First-principles data

formula  symmetry  method  remark  result
monoclinic SrAgO₂  C2/m  DFT-HSE06  -  magnetic moment per formula unit 0.00 μB
tetragonal CdMn₂O₄ (cadmium manganite)  I4₁/a  LAK  not the ground state  magnetic moment 8.00 μB per formula unit
tetragonal Nb₄CoGe  P4/mcc  DFT-r2SCAN  -  net magnetic moment 0.00 μB per formula unit
rhombohedral MnCoIrSi  R3̄m  DFT-r2SCAN  -  total magnetic moment 5.0 μB per formula unit
rhombohedral SrGa₂As₂O₇  R32  DFT-r2SCAN  -  total magnetic moment 0.00 μB per formula unit
trigonal V₃WAl₂C₂  P3m1  r²SCAN+rVV10  -  net moment per formula unit 0.00 μB
L12 Fe3Pt  Pm-3m  r²SCAN+rVV10  -  net magnetic moment 9.28 μB/formula unit
MnGaAl2  I4/mmm  DFT-HSE06  other calculations of this phase find no net moment  net moment 3.55 μB/formula unit
TiW2Co  Imm2  HSEsol  another spin order may be lower  magnetic moment 1.68 μB per formula unit
cubic ScMnFe₄  F4̄3m  r²SCAN+rVV10  -  magnetic moment per formula unit 12.82 μB
monoclinic Zn₇HfPO₄N₅  Cc  DFT-r2SCAN  -  total spin moment 0.00 μB/formula unit
Hg4As2BrCl  Pmma  r²SCAN+D4  -  magnetic moment 0.00 μB/formula unit
CaCI  C2/m  r²SCAN+rVV10  -  magnetic moment 0.00 μB per formula unit
KMgBi  P63/mmc  DFT-r2SCAN  -  net magnetic moment 0.00 μB/formula unit
AgNbO2(O2)  Pc  DFT-r2SCAN  -  total spin moment 0.00 μB/formula unit
Sc6ZnGaO2  Fm-3m  DFT-r2SCAN  -  magnetic moment per formula unit 0.00 μB
hexagonal GdNiAs  P6₃/mmc  PBEsol+U  -  magnetic moment 7.17 μB per formula unit
tetragonal ZrFe₄P₂  P4₂/mnm  DFT-r2SCAN  -  magnetic moment 9.37 μB per formula unit
monoclinic Sr₂ZrRuO₆  C2/m  DFT-PBE  another spin order may be lower  net moment 2.00 μB per formula unit
tetragonal Co₅Zn₂GaB₂  P4/mbm  DFT-r2SCAN  -  net moment 0.00 μB/formula unit
rock salt manganese monoxide  Fm3̄m  r²SCAN+U  -  magnetic moment 0.00 μB per formula unit
monoclinic Mg₂Sn₂AsP₃  C2  DFT-r2SCAN  -  magnetic moment 0.00 μB/formula unit
trigonal ZnBe₃Te₄  P3m1  r²SCAN+rVV10  -  net magnetic moment 0.00 μB per formula unit
U3O8  Cmmm  DFT-HSE06  other calculations of this phase find no net moment  total magnetic moment 2.00 μB per formula unit